DFT results

formula	symmetry	system	method	remark	result
CoSbS	P213	-	r²SCAN	signs depend on the cell's orientation	electronic part of the linear electro-optic coefficient r<sub>41</sub> 0.53 pm/V
Ba<sub>3</sub>Sc<sub>2</sub>TeO<sub>9</sub>	#186	-	r²SCAN	-	in-plane (ab) electron effective mass 1.1 mₑ; electron effective mass m<sub>e</sub>* along the c direction 0.98 mₑ
KInO<sub>2</sub>	#164	-	HSE06+BSE	-	refractive index at λ = 589 nm from the Bethe–Salpeter equation 2.035
film of Cu(100) on NbP(001), fit 2	-	-	r2SCAN+rVV10	-	shortest nearest-neighbour distance across the interface 2.43 angstrom
BaSrCa3	Cmcm	-	r²SCAN	-	E_above_hull 30 meV per atom; energy of cohesion 1.99 eV per atom; density 2.31 g/cm³
B1 BaO	-	sheared by +4.5% between the [001] and [110] axes	GLLB-SC	doubtful	hole conductivity effective mass (directional harmonic mean) 1.102 mₑ
PdGa<sub>6</sub>	#63	-	r²SCAN	-	electric field gradient (EFG) V<sub>zz</sub> at palladium nuclei -3.38 ×10²¹ V/m²; asymmetry parameter of the electric field gradient at Pd 0.01; magnitude of the Pd quadrupole coupling constant 53.9 MHz; Pd NQR frequency ν<sub>NQR</sub> (highest line) 16.2 MHz
BaTh2S5	P21/c	-	r2SCAN+rVV10 shifted to the HSE06 gap	-	refractive index n (λ → ∞) 2.58; electronic part of the relative permittivity (ε<sub>el</sub>) 6.66; n at 589 nm 2.74; long-wavelength Δn 0.019; birefringence value (Δn) at λ = 589 nm 0.033; lowest photon energy with direct absorption coefficient α<sub>dir</sub> ≥ 1 μm⁻¹ 3.19 eV
ZnSe<sub>2</sub>O<sub>5</sub>	#60	-	r²SCAN	-	main Raman peak position 843 cm^-1; percent area of the most intense Raman band 27; Raman scattering efficiency of the most intense mode 690 ×10⁻⁹ per cm per sr; sum of the scattering efficiencies of all Raman lines 2600 ×10⁻⁹ per cm per sr; orientationally averaged clamped-ion permittivity 3.88
Mn3F10	Cmmm	-	r2SCAN+U	-	density 3.47 g/cm³; E<sub>hull</sub> (compound itself excluded from the hull) 23 meV per atom; Fermi-level density of states 0.02 per eV per atom
Ca<sub>2</sub>LaNi<sub>9</sub>	#166	-	r²SCAN	-	magnetization 0.16 T; DOS spin polarization at E<sub>F</sub> -44 %
scheelite-type YVO4	I41/a	-	r²SCAN	-	shortest V–O distance 1.72 angstrom; shortest Y–O distance 2.35 angstrom
CoCu5	C2/m	-	EAM (force field)	-	VRH shear modulus G 52.84 GPa; Young's modulus (Voigt–Reuss–Hill average) 139.9 GPa; VRH Poisson's ratio 0.324; v<sub>L</sub> (polycrystal) 4.775 km s⁻¹; aggregate shear-wave velocity V<sub>S</sub> 2.436 km s⁻¹; Debye temperature Θ<sub>D</sub> from the average sound velocity 357.9 K
RbCoO<sub>2</sub>	#2	-	r2SCAN+U	-	V/N 17.1 Å^3/atom
amorphous HfAl2O5	-	Si on Al's site, mean over sites	HSE06	this method failed its lab check; a learned potential made the glass; the carrier often lies away from the defect	(+/0) thermodynamic transition level above the valence band edge 4.92 eV; (+/0) thermodynamic transition level below the conduction band edge 0.82 eV
HfSe<sub>2</sub>(0001) deposited on WSe<sub>2</sub>(0001)	-	-	r2SCAN+rVV10 with HSE06 band edges	-	valence-band offset (film minus the substrate) -0.727 eV; conduction-band offset (film minus the substrate) -1.14 eV
non-crystalline Te<sub>0.72</sub>In<sub>0.2</sub>As<sub>0.08</sub>	-	-	r2SCAN+rVV10	a learned potential made the glass	specific heat capacity in the harmonic approximation at 100 K 0.172 J/g·K; specific heat capacity in the harmonic approximation at 150 K 0.189 J/g·K; specific heat capacity in the harmonic approximation at 200 K 0.196 J/g·K; specific heat capacity in the harmonic approximation at 250 K 0.200 J/g·K; specific heat capacity in the harmonic approximation at 300 K 0.202 J/g·K; specific heat capacity in the harmonic approximation at 400 K 0.204 J/g·K
Hf<sub>3</sub>ZrIn<sub>2</sub>	#164	-	PBEsol	-	v<sub>L</sub> (polycrystal) 4.046 km s⁻¹; aggregate shear-wave velocity V<sub>S</sub> 2.154 km s⁻¹; Debye temperature Θ<sub>D</sub> from the average sound velocity 259.1 K
Na<sub>3</sub>AlP<sub>2</sub>	#72	(010) surface plane, top layer Na, then P, from the bulk band edges	HSE06	-	surface electron affinity 0.91 eV
Ba<sub>3</sub>In<sub>2</sub>O<sub>5</sub>Se	#123	-	HSE06	-	electronic part of the relative permittivity (ε<sub>el</sub>) 4.54; optical refractive index 2.13; birefringence magnitude 0.011; below-bandgap Fresnel reflectance 0.130; clamped-ion polarisability 27.0 Å³ per formula unit
Ag<sub>2</sub>Hg<sub>2</sub>P<sub>2</sub>Se<sub>3</sub>S<sub>5</sub>	#1	-	PET-OMAD-S+D3(BJ) (machine-learned potential)	-	aggregate shear-wave velocity V<sub>S</sub> 1.760 km s⁻¹; Debye temperature Θ<sub>D</sub> from the average sound velocity 212.6 K
C<sub>36</sub>H<sub>30</sub>Cl<sub>4</sub>O<sub>2</sub>P<sub>2</sub>Ti	#2	-	r2SCAN+rVV10	-	formation energy -0.21 eV per atom
AgCr<sub>2</sub>O<sub>6</sub>	#2	-	HSE06	-	largest unsigned sphere-projected magnetic moment among chromium sites 0.80 μB
Mg<sub>6</sub>ZnIn<sub>12</sub>	#148	-	r²SCAN	-	magnitude of the Zn quadrupole coupling constant 6.57 MHz; Zn NQR frequency ν<sub>NQR</sub> (highest line) 1.97 MHz
RbKFe<sub>2</sub>S<sub>4</sub>	#5	-	r2SCAN+rVV10	-	effective mass of electrons 4.70 mₑ
LaScCu2Si2	P-3m1	-	r²SCAN	-	G-modulus 64.4 GPa; Young's modulus (Y) 159 GPa; Poisson's ratio 0.24; density 5.53 g/cm³; B 98.2 GPa; universal elastic anisotropy index 0.47
LiTh<sub>2</sub>Si<sub>2</sub>	#127	-	r²SCAN	-	Th 6d electron count per atom (filled states) 3.0; occupied Th 6d band center relative to the Fermi level -2.20 eV; Th 5f electron count per atom (filled states) 0.4; occupied Th 5f band center relative to the Fermi level -1.68 eV; Si 3p electron count per atom (filled states) 2.9; occupied Si 3p band center relative to the Fermi level -2.56 eV
Ca3Fe2(SeO3)6	R-3c	-	HSE06	-	electronic part of the relative permittivity (ε<sub>el</sub>) 3.41; optical refractive index 1.85; birefringence magnitude 0.091; below-bandgap Fresnel reflectance 0.088; clamped-ion polarisability 43.9 Å³ per formula unit
TiNbAu	#164	-	r2SCAN+rVV10	-	DOS near E<sub>F</sub> (about ±0.2 eV) 0.635 states/eV per atom
film of MnPt(101) on hexagonal MoS<sub>2</sub>(0001)	-	-	r2SCAN+rVV10	-	shortest nearest-neighbour distance across the interface 2.43 angstrom; interfacial dipole 0.100 eV
Ba2SrWO6	R-3	electrons	r2SCAN + spin-orbit coupling	-	thermopower at 900 K for a doping level of 1e+18 cm⁻³ -734 μV K⁻¹; thermopower at 900 K for a doping level of 1e+19 cm⁻³ -536 μV K⁻¹; thermopower at 900 K for a doping level of 1e+20 cm⁻³ -339 μV K⁻¹; thermopower at 900 K for a doping level of 1e+21 cm⁻³ -152 μV K⁻¹
olivine LiInGeO<sub>4</sub>	-	-	r²SCAN	-	root-mean-square displacement of Li along one axis at 0 K 0.097 angstrom; root-mean-square displacement of In along one axis at 0 K 0.033 angstrom; root-mean-square displacement of Ge along one axis at 0 K 0.036 angstrom; root-mean-square displacement of O along one axis at 0 K 0.057 angstrom